## Sr2CdSeO6 [Fm-3m, no. 225]
DFT-PBEsol results
cell volume: 506.9 Å³
number of formula units Z: 4

## La6Ir3P [P21/m, no. 11]
DFT-r2SCAN results
cell volume: 582.4 Å³
number of atoms in the cell: 20

## V3SbRh12 [Im-3m, no. 229]
DFT-r2SCAN results
cell volume (32 atoms): 444.8 Å³

## B2AsSb [R3m, no. 160]
PET-MAD-S 1.6 (machine-learned potential) results
cell volume (hexagonal axes): 190.4 Å³
number of formula units Z: 3

## TiTaZrAl5 [P4/mmm, no. 123]
DFT-r2SCAN results
cell volume: 133.9 Å³
number of formula units Z: 1

## CuHf2Sb3 [P-4m2, no. 115]
DFT-r2SCAN results
cell volume (6 atoms): 130.2 Å³

## SrLa2WO7 [P21/c, no. 14]
DFT-HSE06 results
cell volume (Z = 4): 627.0 Å³
volume per atom: 14.25 Å³

## Ca3Zn8 [Immm]
DFT-r2SCAN results
cell volume: 445.9 Å³
number of formula units Z: 2

## LaGaSe2 [R-3m, no. 166]
r2SCAN+rVV10 results
cell volume (hexagonal axes): 349.0 Å³
number of formula units Z: 3
volume per atom: 29.08 Å³

## B11 TiAu
MS-PBEl results
cell volume: 66.76 Å³
number of atoms in the cell: 4

## NiMn2O4Br [P4/nmm, no. 129]
DFT-PBE results
cell volume (16 atoms): 260.2 Å³

## Cs2RbIr3S6 [Cm]
DFT-HSE06 results
cell volume: 526.0 Å³
number of atoms in the cell: 24

## K2CoO4 [Pnma, no. 62]
DFT-r2SCAN results
cell volume: 451.9 Å³
number of formula units Z: 4

## ScWN3 [P21/m]
DFT-PBEsol results
cell volume (10 atoms): 134.3 Å³

## VCrNi10 [C2/m, no. 12]
DFT-r2SCAN results
remark: doubtful
cell volume (24 atoms): 259.4 Å³

## NaAgO2 [C2/c, no. 15]
AM05 results
cell volume (Z = 4): 248.4 Å³
volume per atom: 15.53 Å³

## Sc2Pd3Al [P-3m1]
DFT-PBEsol results
cell volume (12 atoms): 195.1 Å³

## CuAu2Zn3 [Cmmm]
DFT-r2SCAN results
cell volume: 175.8 Å³
number of formula units Z: 2
volume per atom: 14.65 Å³

## Ba3In2O5Te [P4/mmm, no. 123]
DFT-r2SCAN results
cell volume (Z = 1): 217.7 Å³
volume per atom: 19.79 Å³

## K3GdI3Br3 [R3, no. 146]
r2SCAN+rVV10 results
cell volume (hexagonal axes): 1244 Å³
number of formula units Z: 3

## CBr3F [Pnma, no. 62]
r2SCAN+D4 results
cell volume: 525.2 Å³
number of atoms in the cell: 20
volume per atom: 26.26 Å³

## Ta3Mo [C2/m, no. 12]
DFT-PBEsol results
cell volume (Z = 4): 271.9 Å³
volume per atom: 16.99 Å³

## Ge2HfSi3N8 [Pm, no. 6]
PET-OMAD-S (machine-learned potential) results
cell volume (Z = 1): 167.2 Å³
volume per atom: 11.95 Å³

## PtNiGe2Si2 [R-3m]
DFT-r2SCAN results
cell volume (hexagonal axes): 282.5 Å³
number of formula units Z: 3
volume per atom: 15.69 Å³